When monoclinic AgAu7CuSn2 (Cm) (-2.25% uniaxial strain along [100]) is calculated with r2SCAN, the lattice constant a is 14.30 Å, the lattice constant b is 4.403 Å, the lattice constant c is 6.541 Å, the density is 14.41 g/cm³, the mean distance to the nearest neighbour is 2.721 Å and the shortest distance from Ag to its first shell of neighbours is 2.784 Å.

When cubic ZrRh3B (Pm-3m) is calculated with r2SCAN, the interband ε2 (0.5 eV) is 8.9, the interband ε2 (0.75 eV) is 17, the interband ε2 (1 eV) is 27, the interband ε2 (1.25 eV) is 42, the interband ε2 (1.5 eV) is 33 and the interband ε2 (2 eV) is 16.